DFT results

r²SCAN gives Ir8As23Se in Pm a unit cell volume (32 atoms) of 620.8 Å³.
GGA-PBEsol gives ordered Sb2Se0.5Te2.5 in C2/m a unit cell volume of 634.8 Å³ and a number of atoms in the cell of 20.
r2SCAN+D3(BJ) predicts that Ga4SiGeSe2 in I-4 has a unit cell volume (16 atoms) of 371.8 Å³.
r²SCAN gives Sc3Rh3SiS2 in P-62m a unit cell volume (Z = 1) of 135.9 Å³ and a volume per atom of 15.10 Å³.